DFT results

Within r2SCAN with spin–orbit coupling, electron transport in thulium pentaphosphide [#11] (remark: The undoped crystal's own electrons and holes change the coefficient by 10 μV/K or more up to 10¹⁹ per cm³ at 600 K and up to 10¹⁹ at 900 K, and the second set's often at heavier doping and lower temperature too. Those values hang on the gap, and on giving electrons and holes the same relaxation time. r2SCAN usually makes a gap too narrow. In the DFT code and without spin-orbit coupling, HSE06 gives these bands a gap of 0.69 eV) is found to have a peak relaxation-time-normalized power factor at 300 K of 4.2 ×10¹⁰ W/(m K² s), a peak relaxation-time-normalized power factor at 600 K of 11 ×10¹⁰ W/(m K² s) and a peak relaxation-time-normalized power factor at 900 K of 22 ×10¹⁰ W/(m K² s).
Electrons in Sr6SeS5 [C2/m] was studied in r2SCAN with spin–orbit coupling, where its peak relaxation-time-normalized power factor at 300 K equals 10 ×10¹⁰ W/(m K² s), its peak relaxation-time-normalized power factor at 600 K equals 28 ×10¹⁰ W/(m K² s) and its peak relaxation-time-normalized power factor at 900 K equals 49 ×10¹⁰ W/(m K² s).
Within HSE06 with spin–orbit coupling, electron transport in C14H28N2O12Zn [#2] (remark: The electrons are so heavy that they may hop rather than move in bands, which the calculation assumes) is found to have a peak relaxation-time-normalized power factor at 300 K of 1.1 ×10¹⁰ W/(m K² s), a peak relaxation-time-normalized power factor at 600 K of 0.63 ×10¹⁰ W/(m K² s) and a peak relaxation-time-normalized power factor at 900 K of 0.43 ×10¹⁰ W/(m K² s).
Within r2SCAN with spin–orbit coupling, electron transport in CaYBiSe4 [#10] is found to have a peak relaxation-time-normalized power factor at 300 K of 8.8 ×10¹⁰ W/(m K² s), a peak relaxation-time-normalized power factor at 600 K of 19 ×10¹⁰ W/(m K² s) and a peak relaxation-time-normalized power factor at 900 K of 28 ×10¹⁰ W/(m K² s).
Hole-type charge carriers in TlAgSe [#62] was studied in r2SCAN with spin–orbit coupling (remark: The undoped crystal's own electrons and holes change the coefficient by 10 μV/K or more up to 10¹⁸ per cm³ at 600 K and up to 10¹⁹ at 900 K, and the second set's often at heavier doping and lower temperature too. Those values, of which some even have their sign reversed, hang on the gap, and on giving electrons and holes the same relaxation time. r2SCAN usually makes a gap too narrow. HSE06 gives these bands a gap of 0.99 eV), where its maximum PF/τ at 300 K with a Seebeck coefficient of at least 100 μV/K in magnitude equals 16 ×10¹⁰ W/(m K² s).
Within HSE06 with spin–orbit coupling, hole-type charge carriers in ZnIn2TeSe3 [#1] is found to have a peak relaxation-time-normalized power factor at 300 K of 5.5 ×10¹⁰ W/(m K² s), a peak relaxation-time-normalized power factor at 600 K of 19 ×10¹⁰ W/(m K² s) and a peak relaxation-time-normalized power factor at 900 K of 34 ×10¹⁰ W/(m K² s).
Within r2SCAN with spin–orbit coupling, hole-type charge carriers in Sc2WO6 [#150] (remark: The holes are so heavy that they may hop rather than move in bands, which the calculation assumes) is found to have a peak relaxation-time-normalized power factor at 300 K of 11 ×10¹⁰ W/(m K² s), a peak relaxation-time-normalized power factor at 600 K of 13 ×10¹⁰ W/(m K² s) and a peak relaxation-time-normalized power factor at 900 K of 14 ×10¹⁰ W/(m K² s).
Within r2SCAN with spin–orbit coupling, electrons in LiH3As2O7 [C2/m] is found to have a peak relaxation-time-normalized power factor at 300 K of 3.0 ×10¹⁰ W/(m K² s), a peak relaxation-time-normalized power factor at 600 K of 8.2 ×10¹⁰ W/(m K² s) and a peak relaxation-time-normalized power factor at 900 K of 14 ×10¹⁰ W/(m K² s).
Electron transport in InAlS3 [#36] was studied in HSE06 with spin–orbit coupling, where its peak relaxation-time-normalized power factor at 300 K equals 7.7 ×10¹⁰ W/(m K² s), its peak relaxation-time-normalized power factor at 600 K equals 23 ×10¹⁰ W/(m K² s) and its peak relaxation-time-normalized power factor at 900 K equals 36 ×10¹⁰ W/(m K² s).
Holes in YTeO3(NO3) [Cmce] was studied in HSE06 with spin–orbit coupling, where its peak relaxation-time-normalized power factor at 300 K equals 5.7 ×10¹⁰ W/(m K² s), its peak relaxation-time-normalized power factor at 600 K equals 8.4 ×10¹⁰ W/(m K² s) and its peak relaxation-time-normalized power factor at 900 K equals 9.0 ×10¹⁰ W/(m K² s).
Within HSE06 with spin–orbit coupling, holes in MgPSeS2 [C2/m] is found to have a peak relaxation-time-normalized power factor at 300 K of 14 ×10¹⁰ W/(m K² s), a peak relaxation-time-normalized power factor at 600 K of 27 ×10¹⁰ W/(m K² s) and a peak relaxation-time-normalized power factor at 900 K of 38 ×10¹⁰ W/(m K² s).
Hole-type charge carriers in chalcopyrite MgSnAs2 was studied in HSE06 with spin–orbit coupling, where its peak relaxation-time-normalized power factor at 300 K equals 7.4 ×10¹⁰ W/(m K² s), its peak relaxation-time-normalized power factor at 600 K equals 27 ×10¹⁰ W/(m K² s) and its peak relaxation-time-normalized power factor at 900 K equals 51 ×10¹⁰ W/(m K² s).
Electron transport in BaSrMgAsP [#36] was studied in HSE06 with spin–orbit coupling, where its maximum PF/τ at 600 K with a Seebeck coefficient of at least 100 μV/K in magnitude equals 9.8 ×10¹⁰ W/(m K² s) and its maximum PF/τ at 900 K with a Seebeck coefficient of at least 100 μV/K in magnitude equals 19 ×10¹⁰ W/(m K² s).
Holes in HgZnTe2 [Pmn21] was studied in HSE06 with spin–orbit coupling, where its maximum PF/τ at 300 K with a Seebeck coefficient of at least 100 μV/K in magnitude equals 2.6 ×10¹⁰ W/(m K² s) and its maximum PF/τ at 600 K with a Seebeck coefficient of at least 100 μV/K in magnitude equals 11 ×10¹⁰ W/(m K² s).
Electron transport in Ga3PTe3 [#8] was studied in r2SCAN with spin–orbit coupling (remark: The undoped crystal's own electrons and holes change the coefficient by 10 μV/K or more up to 10¹⁸ per cm³ at 300 K, up to 10¹⁹ at 600 K and up to 10²⁰ at 900 K, and the second set's often at heavier doping and lower temperature too. Those values hang on the gap, and on giving electrons and holes the same relaxation time. r2SCAN usually makes a gap too narrow. HSE06 gives these bands a gap of 0.38 eV), where its maximum PF/τ at 300 K with a Seebeck coefficient of at least 100 μV/K in magnitude equals 6.9 ×10¹⁰ W/(m K² s).
Within HSE06 with spin–orbit coupling, electrons in Ba2BiSbS5 [Cmc21] is found to have a peak relaxation-time-normalized power factor at 300 K of 3.0 ×10¹⁰ W/(m K² s), a peak relaxation-time-normalized power factor at 600 K of 8.4 ×10¹⁰ W/(m K² s) and a peak relaxation-time-normalized power factor at 900 K of 15 ×10¹⁰ W/(m K² s).